Crystal; Space group; Theory; Permittivity at 633 nm (ε1); Permittivity at 633 nm (ε2)
BaCaPt10; Pmmm; r²SCAN; -7.7; 22